Simulation summary

[PBEsol+DMFT at 600 K with a fixed double counting, paramagnetic] Ti4CrMnInAl [P4/mmm]: paramagnet's gap by DMFT = 0.0 eV, mass enhancement by DMFT = 1.23, electronic heat capacity coefficient γ by DMFT, per formula unit = 17.6 mJ/(mol K²), instantaneous local moment by DMFT = 1.88 μB, lasting local moment by DMFT = 0.21 μB
[r2SCAN+DMFT at 600 K with a fixed double counting, paramagnetic] MgTi7O12 [C2/c], double counting: fixed, bands: r2scan, kelvin: 600: paramagnet's gap by DMFT = 0.0 eV, paramagnet's largest lasting local moment along one axis by DMFT = 0.74 μB, largest instantaneous local moment along one axis by DMFT = 1.36 μB
[r2SCAN+DMFT at 600 K with a fixed double counting, paramagnetic] TiVN2 [R-3m], double counting: fixed, bands: r2scan, kelvin: 600: paramagnet's gap by DMFT = 0.0 eV, paramagnet's largest lasting local moment along one axis by DMFT = 0.55 μB, largest instantaneous local moment along one axis by DMFT = 1.85 μB
[r2SCAN+DMFT at 600 K with a fixed double counting, paramagnetic] hexagonal iron tin germanide (Fe₃SnGe₂) [P6/mmm]: paramagnet's gap by DMFT = 0.0 eV, largest instantaneous local moment along one axis by DMFT = 1.99 μB, paramagnet's largest lasting local moment along one axis by DMFT = 1.10 μB
[PBEsol+DMFT at 600 K with a fixed double counting, paramagnetic] hexagonal magnesium vanadium chromium carbide (MgVCr₂C₂) [P6₃/mmc], double counting: fixed, bands: pbesol, kelvin: 600: paramagnet's gap by DMFT = 0.0 eV, mass enhancement by DMFT = 1.77, electronic heat capacity coefficient γ by DMFT, per formula unit = 19.1 mJ/(mol K²), paramagnet's largest lasting local moment along one axis by DMFT = 0.81 μB, largest instantaneous local moment along one axis by DMFT = 2.14 μB
[r2SCAN+DMFT at 600 K with a fixed double counting, paramagnetic] tetragonal Ni₃Pd₄Zn intermetallic [P4/mmm], double counting: fixed, bands: r2scan, kelvin: 600: paramagnet's gap by DMFT = 0.0 eV, paramagnet's largest lasting local moment along one axis by DMFT = 0.50 μB, largest instantaneous local moment along one axis by DMFT = 1.04 μB
[PBEsol+DMFT at 600 K with a fixed double counting, paramagnetic] tetragonal nickel palladium telluride (Ni₂Pd₄Te) [P4/mmm], double counting: fixed, bands: pbesol, kelvin: 600: paramagnet's gap by DMFT = 0.0 eV, paramagnet's largest lasting local moment along one axis by DMFT = 0.68 μB, largest instantaneous local moment along one axis by DMFT = 1.05 μB
[PBEsol+DMFT at 600 K with a fixed double counting, paramagnetic] orthorhombic chromium manganese carbide (Cr₂MnC) [Pnma], double counting: fixed, bands: pbesol, kelvin: 600: paramagnet's gap by DMFT = 0.0 eV, mass enhancement by DMFT = 1.85, electronic heat capacity coefficient γ by DMFT, per formula unit = 22.4 mJ/(mol K²), lasting local moment by DMFT = 1.09 μB, instantaneous local moment by DMFT = 2.29 μB